When Ni4BP (space group P4/mmm, #123) is calculated with SevenNet-l3i5 (machine-learned potential), the shear modulus (Hill average) is 61.07 GPa, the Young's modulus (Hill average) is 165.6 GPa, the elastic constant C11 is 275.9 GPa, the elastic constant C12 is 159.9 GPa, the elastic constant C13 is 140.5 GPa and the elastic constant C33 is 285.9 GPa.

When LaCdIn5 (space group P4/mmm, #123) is calculated with r2SCAN, the shear modulus (Hill average) is 19.09 GPa, the Young's modulus (Hill average) is 50.74 GPa, the elastic constant C11 is 72.56 GPa, the elastic constant C12 is 33.72 GPa, the elastic constant C13 is 37.85 GPa and the elastic constant C44 is 19.46 GPa.

We ran SevenNet-l3i5 (machine-learned potential) on SrSi4O9 (space group P-6c2, #188) (cell parameters taken from BaSi4O9) and found that its shear modulus (Hill average) is 66.49 GPa, its Young's modulus (Hill average) is 167.8 GPa, its elastic constant C11 is 192.9 GPa, its elastic constant C12 is 55.76 GPa, its elastic constant C13 is 75.35 GPa and its elastic constant C33 is 280.0 GPa.

When La2Si2O7 (lanthanum pyrosilicate) (space group C2/m, #12) is calculated with CHGNet 0.3.0 (machine-learned potential) (remark: doubtful: the cell is unstable against strain in DFT), the shear modulus (Hill average) is 32.70 GPa, the Young's modulus (Hill average) is 89.23 GPa, the Poisson's ratio (Hill average) is 0.364, the longitudinal speed of sound in a polycrystal is 5.845 km/s, the transverse speed of sound in a polycrystal is 2.700 km/s and the elastic Debye temperature is 367.1 K.

We ran PET-MAD-S 1.6+D3(BJ) (machine-learned potential) on GaBN2 (space group P-4m2, #115) and found that its shear modulus (Hill average) is 179.2 GPa, its Young's modulus (Hill average) is 442.5 GPa, its elastic constant C11 is 554.4 GPa, its elastic constant C12 is 62.78 GPa, its elastic constant C13 is 189.4 GPa and its elastic constant C33 is 515.9 GPa.

When Ti2WC2 (space group P4/mbm, #127) is calculated with PET-MAD-S 1.6 (machine-learned potential), the shear modulus (Hill average) is 158.3 GPa, the Young's modulus (Hill average) is 387.5 GPa, the elastic constant C11 is 525.4 GPa, the elastic constant C12 is 126.7 GPa, the elastic constant C13 is 103.9 GPa and the elastic constant C33 is 407.8 GPa.

When HgHfF6 (space group R-3, #148) is calculated with PET-MAD-S 1.6 (machine-learned potential) (remark: doubtful: it relaxed to a cell whose proportions differ from the given one's by over 8%), the shear modulus (Hill average) is 8.80 GPa, the Young's modulus (Hill average) is 20.96 GPa, the elastic constant C11 is 21.26 GPa, the elastic constant C12 is -3.14 GPa, the elastic constant C13 is 12.37 GPa and the elastic constant C33 is 40.51 GPa.

We ran PET-OMAD-S (machine-learned potential) on Cs2HfCl4Br2 (space group I4/mmm, #139) and found that its shear modulus (Hill average) is 5.79 GPa, its Young's modulus (Hill average) is 14.78 GPa, its Poisson's ratio (Hill average) is 0.276, its longitudinal speed of sound in a polycrystal is 2.089 km/s, its transverse speed of sound in a polycrystal is 1.162 km/s and its elastic Debye temperature is 121.2 K.

We ran MACE-MPA-0 (machine-learned potential) on V6Mo3ZnSn2 (space group Immm) and found that its shear modulus (Hill average) is 33.46 GPa, its Young's modulus (Hill average) is 94.51 GPa, its Poisson's ratio (Hill average) is 0.412, its longitudinal speed of sound in a polycrystal is 5.205 km/s, its transverse speed of sound in a polycrystal is 2.010 km/s and its elastic Debye temperature is 275.3 K.

When AlB3N2As2 (space group Cmm2, #35) is calculated with PET-MAD-S 1.6 (machine-learned potential), the shear modulus (Hill average) is 91.88 GPa, the Young's modulus (Hill average) is 230.9 GPa, the highest zone-centre vibration of the computed cell is 787.8 cm⁻¹, the Poisson's ratio (Hill average) is 0.257, the longitudinal speed of sound in a polycrystal is 7.737 km/s and the transverse speed of sound in a polycrystal is 4.426 km/s.

When La5Te (space group P4/mmm, #123) is calculated with PET-OMat-S (machine-learned potential), the shear modulus (Hill average) is 15.72 GPa, the Young's modulus (Hill average) is 40.14 GPa, the elastic constant C11 is 62.36 GPa, the elastic constant C12 is 11.77 GPa, the elastic constant C13 is 25.21 GPa and the elastic constant C33 is 30.42 GPa.

We ran PET-MAD-S 1.6 (machine-learned potential) on Mg3ZnS2Te2 (space group Pmm2, #25) and found that its shear modulus (Hill average) is 19.95 GPa, its Young's modulus (Hill average) is 52.49 GPa, its highest zone-centre vibration of the computed cell is 333.0 cm⁻¹, its Poisson's ratio (Hill average) is 0.315, its longitudinal speed of sound in a polycrystal is 4.563 km/s and its transverse speed of sound in a polycrystal is 2.370 km/s.

When LiGaSe2 (lithium gallium diselenide) (space group P3m1, #156) is calculated with PBEsol, the shear modulus (Hill average) is 13.35 GPa, the Young's modulus (Hill average) is 35.54 GPa, the elastic constant C11 is 66.52 GPa, the elastic constant C12 is 33.78 GPa, the elastic constant C13 is 18.59 GPa and the elastic constant C33 is 49.45 GPa.

When GaNbO4 (gallium orthoniobate) (space group C2/m, #12) is calculated with r2SCAN, the shear modulus (Hill average) is 67.01 GPa, the Young's modulus (Hill average) is 179.8 GPa, the Poisson's ratio (Hill average) is 0.342, the longitudinal speed of sound in a polycrystal is 7.448 km/s and the transverse speed of sound in a polycrystal is 3.653 km/s.

When CsRb2LaI6 (space group R3, #146) is calculated with PET-MAD-S 1.6+D3(BJ) (machine-learned potential), the shear modulus (Hill average) is 2.19 GPa, the Young's modulus (Hill average) is 6.12 GPa, the elastic constant C11 is 13.86 GPa, the elastic constant C12 is 10.42 GPa, the elastic constant C13 is 7.36 GPa and the elastic constant C33 is 11.66 GPa.

When Pt5CuP (space group P4/mmm, #123) (cell parameters taken from Pt5AgP) is calculated with PET-OMat-S (machine-learned potential), the shear modulus (Hill average) is 48.25 GPa, the Young's modulus (Hill average) is 132.0 GPa, the elastic constant C11 is 223.3 GPa, the elastic constant C12 is 164.3 GPa, the elastic constant C13 is 126.4 GPa and the elastic constant C33 is 220.2 GPa.

When MgAgAs (space group P4/nmm, #129) is calculated with PET-MAD-S 1.6 (machine-learned potential), the shear modulus (Hill average) is 28.63 GPa, the Young's modulus (Hill average) is 75.77 GPa, the elastic constant C11 is 121.3 GPa, the elastic constant C12 is 36.90 GPa, the elastic constant C13 is 55.34 GPa and the elastic constant C33 is 105.2 GPa.

When HfNiGe (space group Pnma) is calculated with PET-OMAD-S (machine-learned potential), the shear modulus (Hill average) is 77.97 GPa, the Young's modulus (Hill average) is 201.1 GPa, the Poisson's ratio (Hill average) is 0.289, the longitudinal speed of sound in a polycrystal is 4.786 km/s, the transverse speed of sound in a polycrystal is 2.606 km/s and the elastic Debye temperature is 351.4 K.

We ran PET-OMat-S (machine-learned potential) on Hg4MnSe4Te (space group I-4, #82) and found that its shear modulus (Hill average) is 13.06 GPa, its Young's modulus (Hill average) is 35.41 GPa, its elastic constant C11 is 55.12 GPa, its elastic constant C12 is 31.42 GPa, its elastic constant C13 is 36.39 GPa and its elastic constant C33 is 50.80 GPa.

When Hf2CrMoN2 (space group Amm2, #38) is calculated with PET-OMat-S (machine-learned potential), the shear modulus (Hill average) is 85.01 GPa, the Young's modulus (Hill average) is 224.9 GPa, the Poisson's ratio (Hill average) is 0.323, the longitudinal speed of sound in a polycrystal is 5.388 km/s, the transverse speed of sound in a polycrystal is 2.758 km/s and the elastic Debye temperature is 389.2 K.

We ran PET-OMat-S (machine-learned potential) on Sc6Al2O (space group Fm-3m) and found that its shear modulus (Hill average) is 48.54 GPa, its Young's modulus (Hill average) is 120.4 GPa, its elastic constant C11 is 127.6 GPa, its elastic constant C12 is 52.26 GPa, its elastic constant C44 is 57.49 GPa and its Poisson's ratio (Hill average) is 0.241.

When Cu4SnPbS6 (space group Cm, #8) is calculated with PET-OMat-S (machine-learned potential), the shear modulus (Hill average) is 19.91 GPa, the Young's modulus (Hill average) is 53.84 GPa, the Poisson's ratio (Hill average) is 0.352, the longitudinal speed of sound in a polycrystal is 4.140 km/s, the transverse speed of sound in a polycrystal is 1.979 km/s and the elastic Debye temperature is 240.1 K.

When WCoPt (space group Imm2, #44) is calculated with PET-OMat-S (machine-learned potential), the shear modulus (Hill average) is 106.7 GPa, the Young's modulus (Hill average) is 281.0 GPa, the Poisson's ratio (Hill average) is 0.317, the longitudinal speed of sound in a polycrystal is 4.793 km/s, the transverse speed of sound in a polycrystal is 2.479 km/s and the elastic Debye temperature is 343.1 K.

We ran PET-OMat-S (machine-learned potential) on BaEr2MnO5 (space group Immm, #71) and found that its shear modulus (Hill average) is 61.82 GPa, its Young's modulus (Hill average) is 157.3 GPa, its Poisson's ratio (Hill average) is 0.272, its longitudinal speed of sound in a polycrystal is 5.048 km/s, its transverse speed of sound in a polycrystal is 2.823 km/s and its elastic Debye temperature is 384.3 K.

When BeCN2 (space group I-4m2, #119) is calculated with optB86b-vdW, the shear modulus (Hill average) is 35.02 GPa, the Young's modulus (Hill average) is 95.90 GPa, the elastic constant C11 is 212.5 GPa, the elastic constant C12 is 6.70 GPa and the elastic constant C13 is 82.19 GPa.

When Nb3VAu4 (space group I4/mmm) is calculated with PET-OMat-S (machine-learned potential), the shear modulus (Hill average) is 60.72 GPa, the Young's modulus (Hill average) is 161.1 GPa, the highest zone-centre vibration of the computed cell is 198.8 cm⁻¹, the energy of mixing from NbAu and VAu in the P4/mmm structure is 17.07 meV/atom, the Poisson's ratio (Hill average) is 0.326 and the longitudinal speed of sound in a polycrystal is 4.186 km/s.

When Cd2PtO4 (space group Cmmm) (on the lattice of Ca2PtO4) is calculated with MACE-MPA-0 (machine-learned potential), the shear modulus (Hill average) is 37.55 GPa, the Young's modulus (Hill average) is 100.3 GPa, the Poisson's ratio (Hill average) is 0.336, the longitudinal speed of sound in a polycrystal is 4.397 km/s, the transverse speed of sound in a polycrystal is 2.185 km/s and the elastic Debye temperature is 298.7 K.

We ran r2SCAN on SnSi2 (space group C2/m) and found that its shear modulus (Hill average) is 49.75 GPa, its Young's modulus (Hill average) is 121.8 GPa, its Poisson's ratio (Hill average) is 0.224, its Vickers hardness (empirical estimate) is 7.512 GPa and its longitudinal speed of sound in a polycrystal is 5.941 km/s.

We ran PET-OMat-S (machine-learned potential) on AgCu8 (space group P-31m, #162) and found that its shear modulus (Hill average) is 40.07 GPa, its Young's modulus (Hill average) is 109.2 GPa, its energy relative to the I4/mmm structure is 9.69 meV/atom, its Poisson's ratio (Hill average) is 0.363, its longitudinal speed of sound in a polycrystal is 4.522 km/s and its transverse speed of sound in a polycrystal is 2.099 km/s.

We ran PBEsol on LiAg2BiCl6 (space group R3, #146) and found that its shear modulus (Hill average) is 7.12 GPa, its Young's modulus (Hill average) is 19.94 GPa, its elastic constant C11 is 45.83 GPa, its elastic constant C12 is 30.45 GPa and its elastic constant C13 is 27.43 GPa.

When HfZr3Fe4Cu2 (space group P1, #1) is calculated with PET-OMat-S (machine-learned potential), the shear modulus (Hill average) is 41.16 GPa, the Young's modulus (Hill average) is 112.4 GPa, the highest zone-centre vibration of the computed cell is 271.4 cm⁻¹, the energy of mixing from Zr2Fe2Cu and Hf2Fe2Cu in the C2/c structure is 1.068 meV/atom, the Poisson's ratio (Hill average) is 0.365 and the longitudinal speed of sound in a polycrystal is 4.757 km/s.

When Pt2RhAl (space group P4/mmm) is calculated with MACE-MPA-0 (machine-learned potential), the shear modulus (Hill average) is 93.75 GPa, the Young's modulus (Hill average) is 247.0 GPa, the elastic constant C11 is 315.1 GPa, the elastic constant C12 is 198.6 GPa, the elastic constant C13 is 180.3 GPa and the elastic constant C33 is 285.1 GPa.